{"compound": "InAgSr6N2", "space_group": "P-6m2", "method": "r2SCAN meta-GGA", "total spin moment [μB/formula unit]": 0.00}
{"compound": "VFeBiO5", "space_group": "P-1", "method": "r2SCAN+U", "total magnetic moment per formula unit [μB]": 0.00}
{"compound": "PrLaCF", "space_group": "R3m", "method": "DFT-LDA", "remark": "another spin order may be lower", "magnetic moment per formula unit [μB]": 1.94}
{"compound": "NiCl2·2H2O", "space_group": "C2/m", "method": "r2SCAN+U+rVV10", "magnetic moment [μB/formula unit]": 0.00}
{"compound": "Fe5Zr4Hf", "space_group": "P4/mmm", "method": "r2SCAN meta-GGA", "magnetic moment [μB/formula unit]": 0.00}
{"compound": "Sm2Zr3O9", "space_group": "P-1", "method": "r2SCAN meta-GGA", "remark": "4f moments left out", "magnetic moment [μB per formula unit]": 0.00}
{"compound": "Pd12Mn3V", "space_group": "P4/mmm", "method": "r2SCAN meta-GGA", "total magnetization per formula unit [μB]": 15.34}
{"compound": "AgPbC2O6", "space_group": "C2/c", "method": "r2SCAN meta-GGA", "net moment per formula unit [μB]": 0.00}
{"compound": "V4CAs3", "space_group": "P6_3/mmc", "method": "DFT (PBEsol)", "total magnetic moment [μB per formula unit]": 0.00}
{"compound": "MgV2O6", "space_group": "P-31m", "method": "r2SCAN meta-GGA", "total spin moment [μB per formula unit]": 0.00}
{"compound": "V2FeS4", "space_group": "C2/m", "method": "PBEsol+SOC", "remark": "other calculations of this phase find no net moment", "total magnetic moment [μB per formula unit]": 2.61}
{"compound": "VCuK2Te4", "space_group": "Fddd", "method": "r2SCAN meta-GGA", "total spin moment per formula unit [μB]": 0.00}
{"compound": "Fe5Mn2O12", "space_group": "R-3", "method": "r2SCAN+U", "net moment per formula unit [μB]": 0.00}
{"compound": "TlCoCl3 (thallium cobalt trichloride)", "space_group": "P6_3/mmc", "method": "HSE06 hybrid DFT", "remark": "other calculations of this phase find no net moment", "total magnetic moment [μB per formula unit]": 3.0}
{"compound": "Ba3V2O8 (barium orthovanadate)", "space_group": "R-3m", "method": "HSE06 hybrid DFT", "magnetic moment [μB/formula unit]": 0.00}
{"compound": "Ca6K2Si4O15", "space_group": "P2/c", "method": "r2SCAN meta-GGA", "magnetic moment per formula unit [μB]": 0.00}
{"compound": "Mo2H", "space_group": "P-31m", "method": "DFT (PBEsol)", "net magnetic moment [μB per formula unit]": 0.00}
{"compound": "Mn2CaBaO6", "space_group": "P-6m2", "method": "DFT (PBE)", "remark": "another spin order may be lower", "net moment per formula unit [μB]": 6.00}
{"compound": "MoWO6", "space_group": "R3", "method": "r2SCAN+U", "magnetic moment [μB/formula unit]": 0.00}
{"compound": "RuCrO4", "space_group": "Cmmm", "method": "optB86b-vdW", "total magnetic moment [μB/formula unit]": 2.0}
{"compound": "Re3W2Ti3", "space_group": "Immm", "method": "r2SCAN meta-GGA", "total magnetic moment [μB per formula unit]": 0.00}
{"compound": "DyLiS2", "space_group": "P6_3mc", "method": "r2SCAN meta-GGA", "remark": "4f moments left out", "net magnetic moment [μB per formula unit]": 0.00}
{"compound": "Mn3CrS8", "space_group": "R-3m", "method": "r2SCAN+rVV10", "net magnetic moment [μB per formula unit]": 0.00}
{"compound": "PdSrSb", "space_group": "P-6m2", "method": "r2SCAN+rVV10", "net moment [μB/formula unit]": 0.00}
{"compound": "GaMnSr2O5", "space_group": "Ima2", "method": "PBE+U", "remark": "other calculations of this phase find no net moment", "total magnetic moment per formula unit [μB]": 4.00}
{"compound": "ZnTcTi2", "space_group": "Fm-3m", "method": "r2SCAN meta-GGA", "magnetic moment per formula unit [μB]": 0.00}
{"compound": "RbF·2H2O", "space_group": "Fmm2", "method": "r2SCAN meta-GGA", "total magnetic moment [μB/formula unit]": 0.00}
{"compound": "Y2Te4O11", "space_group": "C2/c", "method": "r2SCAN meta-GGA", "magnetic moment [μB/formula unit]": 0.00}
{"compound": "Cs2H2S", "space_group": "P4mm", "method": "r2SCAN+rVV10", "magnetic moment [μB per formula unit]": 0.00}
{"compound": "FeMnP2", "space_group": "Pmn2_1", "method": "r2SCAN meta-GGA", "magnetic moment per formula unit [μB]": 1.69}
{"compound": "CuLi2KO2", "space_group": "I4mm", "method": "r2SCAN meta-GGA", "net moment [μB/formula unit]": 0.00}
{"compound": "ScLaSb", "space_group": "P4/nmm", "method": "r2SCAN+rVV10", "net moment per formula unit [μB]": 0.97}